First-principles data

Q: What does r2SCAN+rVV10 give for Au2Cs6IBr3 in C2/m, no. 12?
A: The energy above the convex hull is 70 meV/atom, the atomization energy per atom is 2.88 eV/atom, the D_calc is 4.47 g/cm3 and the formation enthalpy with spin-orbit coupling is -1.342 eV/atom.

Task: estimate the r2SCAN+U result for the lithium lanthanum nickel oxide LiLa4NiO8 in Cmmm, no. 65.
Answer: energy above the convex hull 0.0 meV/atom and D_calc 6.85 g/cm3

Task: estimate the r2SCAN+rVV10 result for Bi2S2ICl in Pmm2, no. 25.
Answer: energy above the convex hull 57 meV/atom, atomization energy per atom 2.94 eV/atom, D_calc 5.69 g/cm3 and formation enthalpy with spin-orbit coupling -0.492 eV/atom

Task: estimate the r2SCAN+rVV10 result for the rubidium lithium lead chloride Rb3Li2PbCl9 in P-3m1, no. 164.
Answer: energy above the convex hull 32 meV/atom, atomization energy per atom 3.20 eV/atom, D_calc 3.32 g/cm3 and formation enthalpy with spin-orbit coupling -1.806 eV/atom

Q: What does r2SCAN+U give for KNpS2O8 in P-1, no. 2?
A: The energy above the convex hull is 0.0 meV/atom and the D_calc is 4.88 g/cm3.

Q: What does r2SCAN+U give for Mg3Mn5O4(BO3)4 in P1?
A: The energy above the convex hull is 0.0 meV/atom and the D_calc is 3.88 g/cm3.

Task: estimate the r²SCAN result for ilmenite-type lithium tantalate.
Answer: energy above the convex hull 53 meV/atom, atomization energy per atom 6.50 eV/atom, D_calc 7.01 g/cm3 and formation enthalpy with spin-orbit coupling -2.891 eV/atom
Measurements on LiTaO3 (hexagonal, R3c) find a formation enthalpy of -1419.2 kJ/mol (298 K). Measurements on LiTaO3 (trigonal (3m), R3c) find a density of 7.46 g/cm³ (single crystal).

Task: estimate the r²SCAN result for Ba6RhAg2As in P21/c.
Answer: energy above the convex hull 95 meV/atom, atomization energy per atom 3.06 eV/atom and D_calc 4.86 g/cm3

Task: estimate the r2SCAN+rVV10 result for the cesium lithium cerium chloride Cs3Li2CeCl9 in P-3m1, no. 164.
Answer: energy above the convex hull 11 meV/atom, atomization energy per atom 3.78 eV/atom and D_calc 3.39 g/cm3

Task: estimate the r²SCAN result for CsKB8O12F2 in P321.
Answer: energy above the convex hull 0.0 meV/atom, atomization energy per atom 6.30 eV/atom and D_calc 2.81 g/cm3

Task: estimate the r2SCAN+rVV10 result for C15H16Cl4S2Sn in C2/c, no. 15.
Answer: energy above the convex hull 102 meV/atom, atomization energy per atom 4.62 eV/atom, D_calc 1.87 g/cm3 and formation enthalpy with spin-orbit coupling -0.198 eV/atom

Task: estimate the r²SCAN result for LaB3F12 in P6_3/m, no. 176.
Answer: energy above the convex hull 0.0 meV/atom, atomization energy per atom 5.50 eV/atom and D_calc 3.13 g/cm3